r2SCAN+rVV10 predicts that tetragonal AlGaAs2(112) [zincblende (110)]/rhombohedral Ga7Te10(01-12) has an interface separation energy of 0.61 J/m², a shortest interatomic distance across the interface of 2.40 angstrom and an interfacial dipole shift of -0.27 eV. r2SCAN+U predicts that Rb2RaU2O7 [I4/mmm] has an O 2p electron count per atom (filled states) of 4.8 and an occupied O 2p band centre relative to the VBM of -2.75 eV. r2SCAN+rVV10 gives Ag2ThBr6 [Pnnm] an Ag–Br nearest-neighbor distance of 2.82 angstrom and a Th–Br nearest-neighbor distance of 2.85 angstrom. r2SCAN predicts that ordered Mg0.5Cd2.5Ir2Ag [I4/mmm] has a mass density of 12.86 g cm⁻³, a mean nearest-neighbour distance of 2.781 angstrom, a lattice parameter along the a axis of 4.591 angstrom, a c-axis lattice parameter of 19.25 angstrom, an average nearest-neighbor distance around Mg (CN = 14) of 2.942 angstrom and an average nearest-neighbor distance around Cd (CN = 14) of 2.995 angstrom.